Formula & Space group & System & Theory & Remark & Bulk modulus [GPa] & observed \\
\hline
hcp Re & P63/mmc & - & PBE0 & - & 410 & bulk modulus 372 GPa (hcp) \\
intermetallic Ti$_{6}$MnRu$_{5}$ & Immm, orthorhombic & - & r²SCAN & - & 224 & - \\
Sc$_{3}$InO (scandium indium oxide) & Imma, orthorhombic & - & r²SCAN & - & 97 & - \\
intermetallic CrCo$_{5}$ & C2/m, monoclinic & - & PBEsol & doubtful & 221 & - \\
Ba$_{2}$SmInTe$_{5}$ (barium samarium indium telluride) & Cmc2$_{1}$, orthorhombic & - & r2SCAN+rVV10 & - & 33 & - \\
CaPbTe$_{2}$ (calcium lead telluride) & P4/mmm, tetragonal & - & PET-MAD-S 1.6 (machine-learned potential) & - & 41 & - \\
LaAu$_{2}$Al$_{4}$Ge (lanthanum gold aluminum germanide) & P4/nmm, tetragonal & - & r²SCAN & - & 105 & - \\
B2 magnesia & - & at a pressure of 12 GPa & AFQMC & - & 205 & MgO (periclase, Fm-3m) at ambient pressure: bulk modulus 162.2 GPa (adiabatic, ultrasonic) \\
AuGaTe$_{3}$ (gold gallium telluride) & P-1, triclinic & - & r2SCAN+rVV10 & - & 24 & - \\
intermetallic CoPdNi & Imm2, orthorhombic & - & MACE-MPA-0 (machine-learned potential) & - & 181 & - \\
Cr$_{2}$InCl$_{6}$ (chromium indium chloride) & P-31m, trigonal & - & PET-OMat-S (machine-learned potential) & - & 20 & - \\
Ti7WC8 & Fm-3m & - & r²SCAN & - & 281 & - \\
Nb$_{2}$PtTe$_{6}$ (niobium platinum telluride) & C2/m, monoclinic & - & r2SCAN+rVV10 & - & 33 & - \\
PtCrTe$_{2}$ (platinum chromium telluride) & C2/m, monoclinic & - & r²SCAN & - & 62 & - \\
intermetallic PrCuZn & Pnma, orthorhombic & - & r²SCAN & - & 67 & - \\
calcium metagermanate wollastonite & - & - & r²SCAN & - & 88 & bulk modulus 82 GPa (wollastonite) \\